Calculated properties

crystal; symmetry; case; theory; remark; result
In₂TaBr₈; P-1; -; HSE06; -; maximum magnitude of the atomic-sphere moment μ(Ta) 0.48 μ_B
Ta₂Rh₄Zn₃; C2/m; -; r2SCAN; -; "main component V_zz of the EFG tensor at Ta 14.1 ×10²¹ V/m²; Ta-site field-gradient asymmetry parameter 0.16; magnitude of C_Q(Ta) 1077 MHz; highest nuclear quadrupole resonance frequency of tantalum 230 MHz"
Nb3TeI7; P3m1; F on I's site, site 3d at 0.83 0.17 0.74; DD-RSH-CAM; -; "charge-state transition level (+1/0) referenced to the VBM 0.35 eV; charge-state transition level (+1/0) under the CBM 0.99 eV"
C₄H₁₁NO₂; P2₁/c; -; r2SCAN+rVV10; -; "shear modulus 6.1 GPa; Young's modulus (Y) 16.0 GPa; Poisson's ratio (μ) 0.32; volumetric mass density 1.31 g/cm^3; bulk modulus of elasticity 13.2 GPa; universal anisotropy 0.74"
Ca₂LaRh; Cmcm; -; r2SCAN; -; "Ca 3d projected DOS at the Fermi level (states/eV per Ca atom) 0.30; La 5d projected DOS at the Fermi level (states/eV per La atom) 0.77; La 4f projected DOS at the Fermi level (states/eV per La atom) 0.032; Rh 4d projected DOS at the Fermi level (states/eV per Rh atom) 0.14"
VPd; P4/mmm; -; r2SCAN; -; "elastic constant C11 292 GPa; elastic constant C12 11.2 GPa; elastic constant C13 116 GPa; elastic constant C33 265 GPa; elastic constant C44 104 GPa; elastic constant C66 23.5 GPa"
CoRuGaSi; F-43m; -; r2SCAN; -; magnetic moment per atom 0.00 μB/atom
I4/mmm In(101) on Fd-3m YRh2(111), fit 3; -; -; r2SCAN+rVV10; -; "work of separation W_sep 2.95 J m-2; shortest distance across the interface 2.60 Å; work function difference (In minus YRh₂) 0.629 eV"
Cs₂(O₂)F₆; P1; -; r2SCAN shifted to the HSE06 gap; -; "index of refraction at 589 nm along a principal axis tilted 3° from a 1.47; n at 589 nm along the indicatrix axis 17° from the crystallographic c axis 2.05; refractive index at 589 nm in a direction 43° from the b axis 2.34"
LuNiGa₂; Cmcm; -; r2SCAN; -; "first-neighbor distance r(Ni–Ga) 2.46 Å; first-neighbor distance r(Lu–Ni) 2.77 Å"
SrB2O4; P21/c; electrons; HSE06 + SOC; -; "S (600 K, doping 1e+18 cm⁻³) -606 uV/K; S (600 K, doping 1e+19 cm⁻³) -411 uV/K; S (600 K, doping 1e+20 cm⁻³) -235 uV/K; S (600 K, doping 1e+21 cm⁻³) -105 uV/K"
Gd₂CCl; R-3m; -; r2SCAN; -; "main component V_zz of the EFG tensor at Cl 2.27 ×10²¹ V/m²; Cl-site field-gradient asymmetry parameter 0.00; magnitude of C_Q(Cl) 4.49 MHz; highest nuclear quadrupole resonance frequency of chlorine 2.24 MHz"
SrLaAsSe; R3m; Va(As) center; r2SCAN+rVV10 with HSE06 band edges; further charges may be stable; "charge-state transition level (+3/+2) referenced to the VBM 0.25 eV; charge-state transition level (+3/+2) under the CBM 1.11 eV; charge-state transition level (+2/+1) referenced to the VBM 1.23 eV; charge-state transition level (+2/+1) under the CBM 0.14 eV; charge-state transition level (+1/0) referenced to the VBM 1.35 eV; charge-state transition level (+1/0) under the CBM 0.02 eV"
cubic Na3SbSe4; I-43m; -; r2SCAN+rVV10; -; "energy above the ground-state hull 0.0 meV/atom; atomization energy per atom 3.00 eV atom⁻¹; volumetric mass density 4.11 g/cm^3; SOC-corrected formation energy -0.874 eV atom⁻¹"
Pb2MgSSe2; Imm2; -; PBEsol; -; formation enthalpy -0.76 eV atom⁻¹
CuP10; P-1; -; r2SCAN + SOC; The undoped crystal's own electrons and holes change the coefficient by 10 μV/K or more up to 10¹⁸ per cm³ at 900 K, and the second set's often at heavier doping and lower temperature too. Those values hang on the gap, and on giving electrons and holes the same relaxation time. r2SCAN usually makes a gap too narrow. HSE06 gives these bands a gap of 1.67 eV; "n_i at 600 K 3.4e+15 cm^-3; n_i at 900 K 2.6e+17 cm^-3"